| Compound | Space group | System | Theory | Remark | Result |
|---|---|---|---|---|---|
| tetragonal FeNi$_3$Cu$_4$ | #139 | at 15 GPa | DFT (PBEsol) | - | density of states within about 0.2 eV of the Fermi level 0.885 states/eV per atom; spin polarisation near the Fermi level -42.87 %; largest spin moment on one atom 2.702 μB |
| rhombohedral LaNiO$_3$ | - | - | BLYP | - | density of states within about 0.2 eV of the Fermi level 0.356 states/eV per atom |
| MnNi6Zn | P-6m2 | -3.6% uniaxial strain along [1-100] | OFR2 | - | density of states within about 0.2 eV of the Fermi level 0.853 states/eV per atom; spin polarisation near the Fermi level -44.66 %; largest spin moment on one atom 3.355 μB |
| trigonal W$_3$S$_2$Se$_4$ | #156 | on the lattice of Pt3S2Se4 | rVV10 | - | density of states within about 0.2 eV of the Fermi level 0.674 states/eV per atom |
| NbVN2 | Imm2 | - | OFR2 | - | density of states within about 0.2 eV of the Fermi level 0.133 states/eV per atom |
| tetragonal Nb$_2$MnFeIr$_2$Al$_2$ | #115 | - | HISS | doubtful: the cells may be in different spin or electronic states, so their differences needn't come from the stated change | density of states within about 0.2 eV of the Fermi level 0.110 states/eV per atom; spin polarisation near the Fermi level 98.13 %; largest spin moment on one atom 1.857 μB |
| tetragonal PbMgBiH | #129 | - | r2SCAN meta-GGA | - | density of states within about 0.2 eV of the Fermi level 0.055 states/eV per atom |
| hexagonal Hf$_3$AuAl$_3$Si$_2$ | #189 | - | HISS | - | density of states within about 0.2 eV of the Fermi level 0.375 states/eV per atom |
| trigonal Fe$_3$Co$_2$ | #164 | -4.5% biaxial strain in the (0001) plane | r2SCAN meta-GGA | - | density of states within about 0.2 eV of the Fermi level 0.305 states/eV per atom; spin polarisation near the Fermi level -47.15 %; largest spin moment on one atom 2.966 μB |
| tetragonal Ni$_2$CuGa | #123 | - | r2SCAN meta-GGA | - | density of states within about 0.2 eV of the Fermi level 0.311 states/eV per atom |
| rhombohedral Sb | R-3m | +1% biaxial strain in the (11-20) plane | r²SCAN+D3(BJ)-ATM | doubtful: the k-mesh, or the interpolation on it, may be too coarse | density of states within about 0.2 eV of the Fermi level 0.053 states/eV per atom |
| orthorhombic Lu$_2$InGe | #38 | - | r2SCAN meta-GGA | - | density of states within about 0.2 eV of the Fermi level 0.522 states/eV per atom; mean Fermi velocity 4.678 10⁵ m/s; Drude plasma energy (mean over directions) 3.825 eV; resistivity times mean free path, ρλ (mean over directions) 17.28 10⁻¹⁶ Ω m² |